* NbMo (Pm-3m): LDA volume of the conventional unit cell (Z = 1) 31.83 Å³, volume per atom 15.91 Å³
* La$_3$Pt$_4$Ge$_{16}$ (I4/mmm): r2SCAN cell volume 935.6 Å³, number of formula units Z 2
* BaCaMg2 (P4/mmm): PBEsol cell volume (4 atoms) 137.8 Å³
* La2In3N5 (Cmc21): r2SCAN cell volume V 679.6 Å³, number of atoms in the cell 40, volume per atom 16.99 Å³
* YKFr$_{2}$Br$_{6}$ (Fm$\bar{3}$m, cubic): r2SCAN conventional cell volume (Z = 4) 1644 Å³, volume per atom 41.09 Å³
* LaZrGe (P4/nmm): PET-OMat-S (machine-learned potential) conventional cell volume 155.2 Å³, number of atoms in the cell 6
* SrAg$_6$F$_8$ (R$\bar{3}$): r2SCAN (remark: doubtful: it relaxed to a cell whose proportions differ from the given one's by over 8%) volume of the conventional unit cell (hexagonal axes, Z = 3) 703.2 Å³
* La$_2$Y$_3$Pt$_2$ (P$\bar{1}$): PET-OMat-S (machine-learned potential) conventional cell volume (Z = 1) 199.4 Å³
* MoWTe4 (P-6m2): rev-vdW-DF2 unit-cell volume 152.4 Å³, number of formula units Z 1
* TaVGa (Imma): r2SCAN unit cell volume 181.8 Å³, number of formula units Z 4, volume per atom 15.15 Å³
* TlMgI$_3$ (Pm$\bar{3}$m): r2SCAN unit cell volume 191.7 Å³, number of formula units Z 1
* CdCu$_6$In (P$\bar{6}$m2): r²SCAN-L cell volume 112.4 Å³, number of atoms in the cell 8
* Ba$_3$Ge$_2$N$_2$ (P2$_1$/m): r2SCAN conventional cell volume 364.6 Å³, number of atoms in the cell 14
* MgMnSe$_2$ (P$\bar{4}$m2): r2SCAN volume of the unit cell (4 atoms) 102.6 Å³
* CuPdO$_2$ (P4$_2$/mmc): r²SCAN+U unit cell volume 187.0 Å³, number of formula units Z 4, volume per atom 11.69 Å³
* SnZnTe$_2$ (R$\bar{3}$m): SevenNet-l3i5 (machine-learned potential) cell volume (hexagonal axes) 338.4 Å³, number of atoms in the cell 12
* Be$_{15}$Gd$_6$Pd$_8$ (Fm$\bar{3}$m): PBE+U cell volume V (116 atoms) 1702 Å³, volume per atom 14.67 Å³
* ScInAl2As4 (I4/mmm): PBEsol unit cell volume (16 atoms) 321.1 Å³
* BeHgMgSe3 (Imm2): PET-OMat-S (machine-learned potential) volume of the unit cell (Z = 2) 294.7 Å³
* Ca$_5$LaCo$_6$N$_6$ (P$\bar{4}$m2): r2SCAN conventional cell volume (Z = 1) 272.3 Å³
* Sc$_4$Pd$_3$PtBi$_4$ (P$\bar{4}$3m): HSE06 unit cell volume 269.6 Å³, number of atoms in the cell 12
* CaCd$_2$P$_2$ (P$\bar{3}$m1): HSE06 unit cell volume 112.4 Å³, number of formula units Z 1
* LaRuN2 (P3121): PBEsol unit-cell volume 176.2 Å³, number of atoms in the cell 12
* ZnCd$_4$SeTe$_4$ (Imm2): AM05 cell volume 633.2 Å³, number of formula units Z 2